Crystal; Symmetry; Functional; Conventional cell volume (hexagonal axes) [Å³]; Number of formula units Z
AuICl₂; No. 160; r²SCAN+D4; 1135; 9